{"compound": "lithiated spinel lithium cobalt dioxide", "method": "r²SCAN", "net moment per formula unit [μB]": 0.00}
{"compound": "Co2Se", "space_group": "Cmcm", "method": "LDA", "net moment per formula unit [μB]": 1.94}
{"compound": "ReIr2", "space_group": "Pnma", "method": "r²SCAN", "net moment per formula unit [μB]": 0.00}
{"compound": "MoPO4", "space_group": "P-1", "method": "r²SCAN+U", "net moment per formula unit [μB]": 0.00}
{"compound": "NaSnTe2", "space_group": "R-3m", "method": "r²SCAN+rVV10", "net moment per formula unit [μB]": 0.00}
{"compound": "Mn2ZnC", "space_group": "P63/mmc", "method": "r²SCAN", "net moment per formula unit [μB]": 0.00}
{"compound": "Ag6HgAl6O13", "space_group": "R-3", "method": "r²SCAN", "net moment per formula unit [μB]": 0.00}
{"compound": "AgLaOS", "space_group": "P4/nmm", "method": "r²SCAN", "net moment per formula unit [μB]": 0.00}
{"compound": "Fe2PtPd", "space_group": "Pmmm", "method": "RPBE", "remark": "another spin order may be lower", "net moment per formula unit [μB]": 6.85}
{"compound": "MAX-phase Zr2InN", "method": "r²SCAN", "net moment per formula unit [μB]": 0.00}
{"compound": "RbVAs2O8", "space_group": "R-3", "method": "PBE+U", "net moment per formula unit [μB]": 0.00}
{"compound": "Sc4Mn4SiGe3", "space_group": "Pm", "method": "HSE06", "remark": "not the ground state", "net moment per formula unit [μB]": 15.62}